When ScCu₂In (space group P6₃/mmc, No. 194) is calculated with DFT (r2SCAN), the 3d-projected local density of states at the Fermi level per eV per scandium atom is 0.87, the 3d-projected local density of states at the Fermi level per eV per copper atom is 0.063, the 5s-projected local density of states at the Fermi level per eV per indium atom is 0.015 and the 5p-projected local density of states at the Fermi level per eV per indium atom is 0.17.

When Na₄CuPu₃S₈ (space group R3̄m, No. 166) is calculated with DFT (r2SCAN), the 3d-projected local density of states at the Fermi level per eV per copper atom is 1.83, the 6d-projected local density of states at the Fermi level per eV per plutonium atom is 0.075, the 5f-projected local density of states at the Fermi level per eV per plutonium atom is 2.43 and the 3p-projected local density of states at the Fermi level per eV per sulfur atom is 0.23.

When Y₃Co₂Ga₄ (space group C2/m, No. 12) is calculated with DFT (r2SCAN), the 4d-projected local density of states at the Fermi level per eV per yttrium atom is 0.59, the 3d-projected local density of states at the Fermi level per eV per cobalt atom is 0.68, the 4s-projected local density of states at the Fermi level per eV per gallium atom is 0.027 and the 4p-projected local density of states at the Fermi level per eV per gallium atom is 0.32.

We ran DFT (r2SCAN) on U2Pd2Sn (space group P4/mbm) and found that its 6d-projected local density of states at the Fermi level per eV per uranium atom is 0.60, its 5f-projected local density of states at the Fermi level per eV per uranium atom is 1.43, its 4d-projected local density of states at the Fermi level per eV per palladium atom is 0.15, its 5s-projected local density of states at the Fermi level per eV per tin atom is 0.018 and its 5p-projected local density of states at the Fermi level per eV per tin atom is 0.34.

When Ni15In4Si (space group P4/mmm) is calculated with DFT (r2SCAN), the 3d-projected local density of states at the Fermi level per eV per nickel atom is 0.83, the 5s-projected local density of states at the Fermi level per eV per indium atom is 0.11, the 5p-projected local density of states at the Fermi level per eV per indium atom is 0.15 and the 3p-projected local density of states at the Fermi level per eV per silicon atom is 0.17.

When YScZn₂ (space group P4/mmm, No. 123) is calculated with DFT (r2SCAN), the 4d-projected local density of states at the Fermi level per eV per yttrium atom is 1.24, the 3d-projected local density of states at the Fermi level per eV per scandium atom is 1.58 and the 3d-projected local density of states at the Fermi level per eV per zinc atom is 0.022.

We ran DFT (r2SCAN) on Y2Cu3Zn2 (space group C2/m) and found that its 4d-projected local density of states at the Fermi level per eV per yttrium atom is 1.45, its 3d-projected local density of states at the Fermi level per eV per copper atom is 0.12 and its 3d-projected local density of states at the Fermi level per eV per zinc atom is 0.011.

When Cu6InGe (space group P-6m2) is calculated with DFT (r2SCAN), the 3d-projected local density of states at the Fermi level per eV per copper atom is 0.11, the 5s-projected local density of states at the Fermi level per eV per indium atom is 0.080, the 5p-projected local density of states at the Fermi level per eV per indium atom is 0.52, the 4s-projected local density of states at the Fermi level per eV per germanium atom is 0.081 and the 4p-projected local density of states at the Fermi level per eV per germanium atom is 0.45.

When Sr₃Zn₃Ga (space group C2/m, No. 12) is calculated with DFT (r2SCAN), the 4d-projected local density of states at the Fermi level per eV per strontium atom is 0.82, the 3d-projected local density of states at the Fermi level per eV per zinc atom is 0.008, the 4s-projected local density of states at the Fermi level per eV per gallium atom is 0.024 and the 4p-projected local density of states at the Fermi level per eV per gallium atom is 0.68.

We ran DFT (r2SCAN) on Ti2Ge3Si (space group Pmma) and found that its 3d-projected local density of states at the Fermi level per eV per titanium atom is 0.55, its 4s-projected local density of states at the Fermi level per eV per germanium atom is 0.006, its 4p-projected local density of states at the Fermi level per eV per germanium atom is 0.067 and its 3p-projected local density of states at the Fermi level per eV per silicon atom is 0.083.

When ScZrCo₂ (space group P4/mmm, No. 123) is calculated with DFT (r2SCAN), the 3d-projected local density of states at the Fermi level per eV per scandium atom is 0.28, the 4d-projected local density of states at the Fermi level per eV per zirconium atom is 0.52 and the 3d-projected local density of states at the Fermi level per eV per cobalt atom is 0.16.

When La2Pt3AuGe4 (space group P-4m2) is calculated with DFT (r2SCAN), the 5d-projected local density of states at the Fermi level per eV per lanthanum atom is 0.63, the 4f-projected local density of states at the Fermi level per eV per lanthanum atom is 0.11, the 5d-projected local density of states at the Fermi level per eV per platinum atom is 0.29, the 5d-projected local density of states at the Fermi level per eV per gold atom is 0.13, the 4s-projected local density of states at the Fermi level per eV per germanium atom is 0.077 and the 4p-projected local density of states at the Fermi level per eV per germanium atom is 0.35.

We ran r2SCAN+rVV10 on Sr₄Ni (space group Cmce, No. 64) and found that its 4d-projected local density of states at the Fermi level per eV per strontium atom is 0.56 and its 3d-projected local density of states at the Fermi level per eV per nickel atom is 0.098.

When TiAgAu (space group P4/nmm, No. 129) is calculated with DFT (r2SCAN), the 3d-projected local density of states at the Fermi level per eV per titanium atom is 0.74, the 4d-projected local density of states at the Fermi level per eV per silver atom is 0.040 and the 5d-projected local density of states at the Fermi level per eV per gold atom is 0.057.

We ran DFT (r2SCAN) on Sc₅Rh₂Pt (space group I4/mcm, No. 140) and found that its 3d-projected local density of states at the Fermi level per eV per scandium atom is 1.00, its 4d-projected local density of states at the Fermi level per eV per rhodium atom is 0.19 and its 5d-projected local density of states at the Fermi level per eV per platinum atom is 0.18.

When Ba₄SrSn₃O₁₂ (space group Im3̄m, No. 229) is calculated with DFT (r2SCAN), the 5d-projected local density of states at the Fermi level per eV per barium atom is 0.048, the 4d-projected local density of states at the Fermi level per eV per strontium atom is 0.017, the 5s-projected local density of states at the Fermi level per eV per tin atom is 0.001, the 5p-projected local density of states at the Fermi level per eV per tin atom is 0.007 and the 2p-projected local density of states at the Fermi level per eV per oxygen atom is 0.84.